Crystal  Symmetry  Functional  Remark  Result
C$_{6}$H$_{8}$N$_{4}$  Pna2$_{1}$, #33  r2SCAN+rVV10  -  unit cell volume (Z = 4) 578.9 Å³
Ti$_{3}$HfSe$_{8}$  Cm, #8  SevenNet-l3i5 (machine-learned potential)  -  volume of the unit cell 582.8 Å³; number of formula units Z 2
ordered PbS$_{0.25}$Te$_{0.75}$  C2/m, #12  GFN1-xTB (tight binding)  -  volume of the unit cell 448.2 Å³; number of atoms in the cell 16
MnCsO$_{2}$  I4$_{1}$/amd, #141  r2SCAN+U  -  unit-cell volume (Z = 4) 319.8 Å³
Mo$_{2}$TaTi$_{2}$  R$\bar{3}$m, #166  DFT-PBEsol  -  conventional cell volume (hexagonal axes, 15 atoms) 239.6 Å³; volume per atom 15.97 Å³
L10 MnPt  -  DFT-PBEsol  -  cell volume 27.79 Å³; number of atoms in the cell 2
BAl$_{3}$Sb$_{2}$As$_{2}$  Amm2, #38  DFT-PBE  -  volume of the unit cell (Z = 2) 382.5 Å³
Ca3Cr2Si3O12  Ia-3d  vdW-DF3-opt2  -  cell volume V (160 atoms) 1731 Å³
DyCu2Ge2  I4/mmm, #139  DFT-r2SCAN  -  cell volume V 165.7 Å³; number of atoms in the cell 10
Pt$_{3}$Co  Pm$\bar{3}$m, #221  DFT-PBEsol  -  volume of the unit cell (Z = 1) 56.18 Å³
PdNi$_{2}$Co  P4/mmm, #123  DFT-r2SCAN  -  volume of the conventional unit cell (4 atoms) 47.64 Å³; volume per atom 11.91 Å³
Ru$_{2}$YP$_{2}$  I4/mmm, #139  SevenNet-l3i5 (machine-learned potential)  -  cell volume V (10 atoms) 158.2 Å³; volume per atom 15.82 Å³
BaRb$_{2}$Te$_{2}$O$_{8}$  P$\bar{1}$, #2  DFT-r2SCAN  -  unit-cell volume 250.6 Å³; number of formula units Z 1
IrFe$_{2}$CrTi$_{4}$  R3m, #160  DFT-PBE  -  conventional cell volume (hexagonal axes, Z = 3) 328.2 Å³
Ga2PSb  R3m  DFT-PBEsol  -  volume of the unit cell (hexagonal axes) 290.3 Å³; number of formula units Z 3
Zn$_{2}$PtSc  Fm$\bar{3}$m, #225  DFT-r2SCAN  -  cell volume 243.9 Å³; number of formula units Z 4; volume per atom 15.25 Å³
Hf2ZrCN2  P3m1  r2SCAN+SOC  -  unit cell volume (6 atoms) 72.52 Å³; volume per atom 12.09 Å³
Ga$_{4}$Sr$_{2}$BaO$_{9}$  R32, #155  DFT-r2SCAN  doubtful  conventional cell volume (hexagonal axes, 48 atoms) 587.3 Å³; volume per atom 12.23 Å³
AlAu$_{6}$Pd  I4/mmm, #139  PET-OMat-S (machine-learned potential)  -  unit cell volume 274.5 Å³; number of atoms in the cell 16
SnSi$_{2}$  P$\bar{3}$m1, #164  DFT (LDA)  -  cell volume 140.7 Å³; number of atoms in the cell 6
B2 GaCo  -  r2SCAN-L  -  cell volume (2 atoms) 23.21 Å³
Li$_{5}$SbTe  I4$_{1}$md, #109  r2SCAN+rVV10  -  volume of the unit cell (28 atoms) 553.6 Å³
BiPt$_{5}$Eu  R$\bar{3}$, #148  PBE+U  -  conventional cell volume (hexagonal axes) 829.9 Å³; number of atoms in the cell 42
MoRuCo  P63/mmc  r2SCAN-L  -  unit cell volume 79.17 Å³; number of formula units Z 2; volume per atom 13.20 Å³
BiRh  Pnma, #62  DFT-r2SCAN  -  cell volume V 164.3 Å³; number of atoms in the cell 8; volume per atom 20.54 Å³
ZrSn$_{4}$Se$_{10}$  P$\bar{3}$m1, #164  MACE-MPA-0+D3(BJ) (machine-learned potential)  -  unit cell volume (Z = 1) 383.2 Å³
InBiBa$_{2}$S$_{5}$  Cmc2$_{1}$, #36  PET-OMat-S+D3(BJ) (machine-learned potential)  -  unit cell volume 973.0 Å³; number of formula units Z 4
CuAu-I ordered In$_{0.5}$Ga$_{0.5}$As  -  DFT (LDA)  -  cell volume V 99.42 Å³; number of atoms in the cell 4
Ni$_{9}$ZrHf$_{2}$  R$\bar{3}$m, #166  DFT-r2SCAN  -  conventional cell volume (hexagonal axes) 455.8 Å³; number of atoms in the cell 36; volume per atom 12.66 Å³
AuO  C2/c, #15  MACE-MPA-0 (machine-learned potential)  -  volume of the unit cell (Z = 8) 268.5 Å³
Pt$_{2}$Rh$_{6}$W  C2/m, #12  DFT-r2SCAN  -  volume of the unit cell 256.1 Å³; number of formula units Z 2
CdCs$_{2}$S$_{2}$  Ibam, #72  MACE-MPA-0 (machine-learned potential)  -  unit-cell volume (Z = 4) 721.6 Å³